MnFe4Co2 (R-3m, rhombohedral) was studied in r²SCAN, where its conventional cell volume (hexagonal axes) equals 245.1 Å³ and its number of formula units Z equals 3. CsBaBr3 (I4/mcm, tetragonal) was studied in TPSS, where its conventional cell volume (Z = 4) equals 958.9 Å³ and its volume per atom equals 47.94 Å³. GeSiO4 (Cmmm) was studied in r²SCAN, where its conventional cell volume equals 102.3 Å³ and its number of formula units Z equals 2. Within GFN1-xTB (tight binding), Pd8Ag (C2/m, monoclinic) is found to have a conventional cell volume (Z = 2) of 290.8 Å³ and a volume per atom of 16.16 Å³. CdIn2SnO6 (R3) was studied in r²SCAN, where its conventional cell volume (hexagonal axes) equals 385.5 Å³ and its number of atoms in the cell equals 30. Within PBEsol, Sc3AlN4 (R-3m) is found to have a conventional cell volume (hexagonal axes) of 250.5 Å³ and a number of formula units Z of 3. SrPd2In (R-3m, rhombohedral) was studied in r²SCAN, where its conventional cell volume (hexagonal axes) equals 287.8 Å³ and its number of atoms in the cell equals 12. Within r²SCAN, Sc3Zr2N4 (R-3m, rhombohedral) is found to have a conventional cell volume (hexagonal axes) of 355.7 Å³ and a number of atoms in the cell of 27. face-centered cubic Pt was studied in PBEsol, where its conventional cell volume equals 59.99 Å³ and its number of atoms in the cell equals 4. Within r²SCAN, TbWN3 (P21/m, monoclinic) is found to have a conventional cell volume of 155.9 Å³ and a number of atoms in the cell of 10. LiVRhIn (F-43m) was studied in r²SCAN, where its conventional cell volume equals 234.7 Å³, its number of atoms in the cell equals 16 and its volume per atom equals 14.67 Å³. Within HSE06, LaPd5Al2 (I4/mmm, tetragonal) is found to have a conventional cell volume (16 atoms) of 264.6 Å³ and a volume per atom of 16.54 Å³. AgCuSbS4 (Imma) was studied in r²SCAN, where its conventional cell volume (28 atoms) equals 580.4 Å³ and its volume per atom equals 20.73 Å³. Within PBEsol, CoNi3 (I4/mmm) is found to have a conventional cell volume (Z = 4) of 166.4 Å³ and a volume per atom of 10.40 Å³. Within r²SCAN, PtNiSi (P4/nmm, tetragonal) is found to have a conventional cell volume (6 atoms) of 75.83 Å³. Within HSE06, CoAl2 (Fm-3m, cubic) is found to have a conventional cell volume (12 atoms) of 174.7 Å³ and a volume per atom of 14.56 Å³. Within r²SCAN, MgNi2B2 (Cmmm, orthorhombic) is found to have a conventional cell volume of 99.00 Å³, a number of atoms in the cell of 10 and a volume per atom of 9.900 Å³. high carnegieite (NaAlSiO4) was studied in r2SCAN+rVV10, where its conventional cell volume equals 391.2 Å³ and its number of atoms in the cell equals 28. B2 ScAg was studied in PBE, where its conventional cell volume equals 40.64 Å³ and its number of formula units Z equals 1. Within r²SCAN, Sr2SnO4 (P42/ncm) is found to have a conventional cell volume (28 atoms) of 416.9 Å³. Na3BN2 (P21/c, monoclinic) was studied in r²SCAN, where its conventional cell volume (24 atoms) equals 326.4 Å³ and its volume per atom equals 13.60 Å³. Within HSE06, MgY2GeO6 (R-3) is found to have a conventional cell volume (hexagonal axes) of 328.0 Å³ and a number of atoms in the cell of 30. Within PBE, TiNb2MoCo8 (P-4m2, tetragonal) is found to have a conventional cell volume of 148.9 Å³ and a number of atoms in the cell of 12. Within r²SCAN, La2Ir (P-3m1, trigonal) is found to have a conventional cell volume of 106.6 Å³ and a number of atoms in the cell of 3.